Calculated properties

HgRh<sub>2</sub>Nb in I4/mmm, #139 by HSE12 => unit-cell volume 125.3 Å³, number of atoms in the cell 8, volume per atom 15.67 Å³
ScRuC2 in P4/nmm by WC => unit-cell volume (8 atoms) 92.42 Å³, volume per atom 11.55 Å³
Ru<sub>6</sub>NiTa<sub>5</sub> in Immm, #71 by r²SCAN => unit-cell volume (Z = 2) 365.0 Å³, volume per atom 15.21 Å³
Rh6SnPb in Cmmm by r²SCAN => unit-cell volume (16 atoms) 247.2 Å³, volume per atom 15.45 Å³